First-principles data

When Pt substituting for Mg (site 2 of 2) in Mg2SiO4 in P-3m1 (25% Pt) is calculated with r2SCAN+D3(BJ), the total spin magnetic moment of the cell is 2 μ_B and the largest local spin magnetic moment μ_spin is 1.307 μ_B. When a neutral indium vacancy (V_{In}) in trigonal YSc₃In₂N₆ in P3̄m1 (supercell size: 36 atoms) is calculated with r²SCAN (remark: doubtful: the moment doesn't fit the electron count, so bands are partly filled on this k-mesh), the total spin magnetic moment of the cell is 1.938 μ_B and the largest local spin magnetic moment μ_spin is 0.401 μ_B. When manganese at the silicon position (Mn_{Si}) (next to 3 Ge and 1 Sn) in trigonal Sn₅Ge₄Si₃ in P3m1 (1 out of 9) is calculated with PBEsol+SOC (remark: doubtful: the moment doesn't fit the electron count, so bands are partly filled on this k-mesh), the total spin magnetic moment of the cell is 3.529 μ_B, the largest local spin magnetic moment μ_spin is 3.740 μ_B and the highest atom-resolved orbital moment mL in absolute value is 0.003 μ_B. We ran AM05+U+SOC on oxygen at the fluorine position (O_{F}) (3-fold site) in tetragonal LiCaUF₈ in I4̄ (6.25% O-doped) (remark: doubtful) and found that its total spin magnetic moment of the cell is 0.380 μ_B, its largest local spin magnetic moment μ_spin is 0.395 μ_B and its highest atom-resolved orbital moment mL in absolute value is 0.509 μ_B. We ran r2SCAN+rVV10 on a neutral gallium vacancy (V_{Ga}) (site 1 of 6) in monoclinic Ga₆AlN₇ in Cm (supercell size: 28 atoms) and found that its total spin magnetic moment of the cell is 3 μ_B and its largest local spin magnetic moment μ_spin is 0.595 μ_B. When a neutral arsenic vacancy (V_{As}) in tetragonal UAsS in I4/mmm (supercell size: 30 atoms) is calculated with r²SCAN (remark: doubtful), the total spin magnetic moment of the cell is 26.05 μ_B. When Re substituting for Ag in chalcopyrite AgAlS2 in I-42d (1 in 8) is calculated with PBEsol+SOC (remark: doubtful: the moment doesn't fit the electron count, so bands are partly filled on this k-mesh), the total spin magnetic moment of the cell is 1.83 μ_B, the largest local spin magnetic moment μ_spin is 1.076 μ_B and the highest atom-resolved orbital moment mL in absolute value is 0.022 μ_B. When arsenic at the sulfur position (As_{S}) (next to 1 Ca and 5 Sr) in orthorhombic Sr₃CaS₄ in Cmmm (1 out of 16) is calculated with r2SCAN+D4, the total spin magnetic moment of the cell is 1 μ_B and the largest local spin magnetic moment μ_spin is 0.580 μ_B. When a neutral antimony vacancy (V_{Sb}) in tetragonal BaMg₂Sb₂ in I4/mmm (supercell size: 45 atoms) is calculated with LDA (remark: doubtful), the total spin magnetic moment of the cell is 0.102 μ_B and the largest local spin magnetic moment μ_spin is 0.002 μ_B. We ran WC on a neutral Ba vacancy in BaCoS2O8 in R-3 (48-atom cell) and found that its total spin magnetic moment of the cell is 9.999 μ_B and its largest local spin magnetic moment μ_spin is 2.736 μ_B. When the neutral oxygen self-interstitial (Oᵢ) in orthorhombic silver potassium carbonate in Pcca (supercell size: 24 atoms) is calculated with PBEsol, the total spin magnetic moment of the cell is 1.995 μ_B and the largest local spin magnetic moment μ_spin is 0.616 μ_B. When iron at the ruthenium position (Fe_{Ru}) (site 3 of 3) in tetragonal Ru₅NiAl₆ in P4/mmm (1 out of 20) is calculated with PBEsol (remark: doubtful), the total spin magnetic moment of the cell is 1.388 μ_B. When Mg substituting for V in Na3VF6 in P21/c (1 in 4) is calculated with r2SCAN+D3(BJ), the total spin magnetic moment of the cell is 5 μ_B and the largest local spin magnetic moment μ_spin is 1.431 μ_B. We ran B1WC on gallium at the tin position (Ga_{Sn}) in orthorhombic Rb₂SnAs₂ in Ibam (10% Ga-doped) and found that its total spin magnetic moment of the cell is 1 μ_B and its largest local spin magnetic moment μ_spin is 0.117 μ_B. We ran vdW-DF-cx on molybdenum at the gallium position (Mo_{Ga}) in alpha-silver gallate (1 out of 7) and found that its total spin magnetic moment of the cell is 2.926 μ_B and its largest local spin magnetic moment μ_spin is 2.197 μ_B. When barium at the lanthanum position (Ba_{La}) in monoclinic LaPbO₂Cl in P2₁/m (1 out of 6) is calculated with vdW-DF2, the total spin magnetic moment of the cell is 1 μ_B and the largest local spin magnetic moment μ_spin is 0.210 μ_B. When magnesium at the lithium position (Mg_{Li}) in monoclinic Na₂Li₂RuO₄ in C2/m (1 out of 6) is calculated with r2SCAN+rVV10 (remark: not the ground state), the total spin magnetic moment of the cell is 5 μ_B and the largest local spin magnetic moment μ_spin is 1.083 μ_B. We ran PBEsol on As substituting for S in KScS2 in R-3m (1 in 14) (remark: doubtful: the moment doesn't fit the electron count, so bands are partly filled on this k-mesh) and found that its total spin magnetic moment of the cell is 0.561 μ_B and its largest local spin magnetic moment μ_spin is 0.211 μ_B. When Na substituting for Sr in Sr2PdTeO6 in C2/m (1 in 6) is calculated with optB86b-vdW (remark: doubtful), the total spin magnetic moment of the cell is 0.467 μ_B and the largest local spin magnetic moment μ_spin is 0.093 μ_B. We ran HSE06 on germanium at the bismuth position (Ge_{Bi}) in a sheet of SrBiSe₂F (1 out of 4) (remark: doubtful) and found that its total spin magnetic moment of the cell is 0.500 μ_B and its largest local spin magnetic moment μ_spin is 0.112 μ_B. When N substituting for O (site 1 of 2) in Na5NpO6 in C2/m (1 in 18) is calculated with PBEsol+U, the total spin magnetic moment of the cell is 1 μ_B and the largest local spin magnetic moment μ_spin is 0.406 μ_B. We ran PBEsol on silver at the sodium position (Ag_{Na}) in juangodoyite Na₂CuC₂O₆ in P2₁/c (1 out of 8) and found that its total spin magnetic moment of the cell is 4 μ_B and its largest local spin magnetic moment μ_spin is 0.587 μ_B. When phosphorus at the sulfur position (P_{S}) in tetragonal CaCu₂GeS₄ in I4̄2m (1 out of 16) is calculated with r2SCAN+D3(BJ)-ATM, the total spin magnetic moment of the cell is 1 μ_B and the largest local spin magnetic moment μ_spin is 0.168 μ_B. When Ag substituting for Pd (site 1 of 5) in MgVPd14 in P4/mmm (1 in 28) is calculated with r²SCAN (remark: doubtful), the total spin magnetic moment of the cell is 2.046 μ_B. When molybdenum at the tungsten position (Mo_{W}) in monoclinic strontium cobalt tungstate in P2₁/c (1 out of 4) is calculated with r²SCAN, the total spin magnetic moment of the cell is 12 μ_B and the largest local spin magnetic moment μ_spin is 2.660 μ_B. When nitrogen at the oxygen position (N_{O}) (site 2 of 3) in orthorhombic Y₄S₃O₄ in Amm2 (1 out of 12) is calculated with r²SCAN (remark: doubtful: the moment doesn't fit the electron count, so bands are partly filled on this k-mesh), the total spin magnetic moment of the cell is 0.600 μ_B and the largest local spin magnetic moment μ_spin is 0.327 μ_B. We ran PBEsol on the neutral iodine self-interstitial (Iᵢ) in hexagonal SrHOI in P6₃mc (supercell size: 32 atoms) and found that its total spin magnetic moment of the cell is 1 μ_B and its largest local spin magnetic moment μ_spin is 0.309 μ_B. We ran TASK on Te substituting for Al in β-Al2TiO5 in Cmcm (1 in 12) and found that its total spin magnetic moment of the cell is 1 μ_B and its largest local spin magnetic moment μ_spin is 0.775 μ_B. We ran SCAN+rVV10 on Cr substituting for Cd in Ag2CdSiS4 in Pmn21 (1 in 4) and found that its total spin magnetic moment of the cell is 4 μ_B and its largest local spin magnetic moment μ_spin is 3.661 μ_B. We ran DD-RSH-CAM on a neutral zinc vacancy (V_{Zn}) (2-fold site) in orthorhombic ZnSnSiO₅ in Amm2 (supercell size: 48 atoms) and found that its total spin magnetic moment of the cell is 2 μ_B and its largest local spin magnetic moment μ_spin is 0.514 μ_B.